First-principles data

Within r2SCAN, monoclinic Zr2Hf5N2 [C2/m, no. 12] is found to have a states at Fermi level with spin-orbit coupling of 0.86 per eV per atom and a cohesive energy with spin-orbit coupling of 6.49 eV/atom.